Calculated properties

| Crystal | Space group | Method | Remark | Result |
|---|---|---|---|---|
| MgTa2N4 | Cmcm | r2SCAN | has imaginary modes | softest phonon mode frequency (negative if unstable) -31 cm⁻¹; highest lattice vibrational frequency 874 cm⁻¹; highest Γ-point LO phonon wavenumber 874 cm⁻¹ |
| SrNi3Pd4O12 | Im-3 | r2SCAN+U | has imaginary modes | softest phonon mode frequency (negative if unstable) -146 cm⁻¹ |
| Sr3SnS4 | I4/mmm | r2SCAN+rVV10 | has imaginary modes | softest phonon mode frequency (negative if unstable) -136 cm⁻¹; highest lattice vibrational frequency 286 cm⁻¹; highest Γ-point LO phonon wavenumber 286 cm⁻¹ |
| YGaF6 | Fm-3m | r2SCAN | has imaginary modes | softest phonon mode frequency (negative if unstable) -31 cm⁻¹; highest lattice vibrational frequency 653 cm⁻¹ |
| BaLaMnTe4 | P21/m | r2SCAN+rVV10 | has imaginary modes | softest phonon mode frequency (negative if unstable) -8 cm⁻¹ |
| CuNbO3 | Pnma | r2SCAN | has imaginary modes | softest phonon mode frequency (negative if unstable) -100 cm⁻¹; highest lattice vibrational frequency 800 cm⁻¹ |
| La2CuPdO6 | R-3 | r2SCAN | has imaginary modes | softest phonon mode frequency (negative if unstable) -23 cm⁻¹ |
| TlLaSnBr6 | P-31c | r2SCAN+rVV10 | has imaginary modes | softest phonon mode frequency (negative if unstable) -15 cm⁻¹; highest lattice vibrational frequency 187 cm⁻¹ |
| SiTe3 | Pnma | r2SCAN+rVV10 | has imaginary modes | softest phonon mode frequency (negative if unstable) -20 cm⁻¹ |
| Ba2Sr(AsO4)2 | R-3m | r2SCAN | has imaginary modes | softest phonon mode frequency (negative if unstable) -56 cm⁻¹; highest lattice vibrational frequency 932 cm⁻¹; highest Γ-point LO phonon wavenumber 932 cm⁻¹ |
| Cs3Zn2PaO6 | P-3m1 | r2SCAN | has imaginary modes | softest phonon mode frequency (negative if unstable) -16 cm⁻¹; highest lattice vibrational frequency 749 cm⁻¹ |
| SnGeO3 | R-3 | r2SCAN | has imaginary modes | softest phonon mode frequency (negative if unstable) -31 cm⁻¹; highest lattice vibrational frequency 883 cm⁻¹ |
| ScRh3O6 | Cmmm | r2SCAN | has imaginary modes | softest phonon mode frequency (negative if unstable) -160 cm⁻¹ |
| BiFeO3 | P4mm | r2SCAN+U | has imaginary modes | softest phonon mode frequency (negative if unstable) -71 cm⁻¹; highest lattice vibrational frequency 715 cm⁻¹; highest Γ-point LO phonon wavenumber 699 cm⁻¹ |
| CuFeF5 | P-1 | r2SCAN+U | has imaginary modes | softest phonon mode frequency (negative if unstable) -42 cm⁻¹; highest lattice vibrational frequency 689 cm⁻¹; highest Γ-point LO phonon wavenumber 689 cm⁻¹ |
| Ca2MgO3 | Immm | r2SCAN | has imaginary modes | softest phonon mode frequency (negative if unstable) -35 cm⁻¹; highest lattice vibrational frequency 627 cm⁻¹; highest Γ-point LO phonon wavenumber 627 cm⁻¹ |
| Ca2ScWO6 | C2/m | r2SCAN+U | has imaginary modes | softest phonon mode frequency (negative if unstable) -108 cm⁻¹; highest lattice vibrational frequency 825 cm⁻¹ |
| AgIr(SO4)2 | C2/m | r2SCAN | has imaginary modes | softest phonon mode frequency (negative if unstable) -50 cm⁻¹; highest lattice vibrational frequency 1284 cm⁻¹ |
| ZnSbBO5 | C2/c | r2SCAN | has imaginary modes | softest phonon mode frequency (negative if unstable) -84 cm⁻¹; highest lattice vibrational frequency 1064 cm⁻¹; highest Γ-point LO phonon wavenumber 1064 cm⁻¹ |
| BaMnMoO6 | P312 | r2SCAN+U | has imaginary modes | softest phonon mode frequency (negative if unstable) -14 cm⁻¹; highest lattice vibrational frequency 768 cm⁻¹ |
| BiGaO3 | P4mm | r2SCAN | has imaginary modes | softest phonon mode frequency (negative if unstable) -57 cm⁻¹; highest lattice vibrational frequency 729 cm⁻¹; highest Γ-point LO phonon wavenumber 704 cm⁻¹ |
| BiGaSe3 | P2_1/m | r2SCAN+rVV10 | has imaginary modes | softest phonon mode frequency (negative if unstable) -13 cm⁻¹; highest lattice vibrational frequency 315 cm⁻¹ |
| BaDyFe2O5 | Pmma | r2SCAN+U | has imaginary modes | softest phonon mode frequency (negative if unstable) -55 cm⁻¹; highest lattice vibrational frequency 683 cm⁻¹; highest Γ-point LO phonon wavenumber 663 cm⁻¹ |
| Cs3As5O9 | P31m | r2SCAN | has imaginary modes | softest phonon mode frequency (negative if unstable) -34 cm⁻¹; highest lattice vibrational frequency 875 cm⁻¹; highest Γ-point LO phonon wavenumber 875 cm⁻¹ |
| Nd3IrO7 | Pm | r2SCAN | has imaginary modes | softest phonon mode frequency (negative if unstable) -57 cm⁻¹ |
| Sr2RhZrO6 | P-1 | r2SCAN | has imaginary modes | softest phonon mode frequency (negative if unstable) -45 cm⁻¹ |
| In3SbS6 | P2_1/m | r2SCAN+rVV10 | has imaginary modes | softest phonon mode frequency (negative if unstable) -31 cm⁻¹; highest lattice vibrational frequency 360 cm⁻¹; highest Γ-point LO phonon wavenumber 360 cm⁻¹ |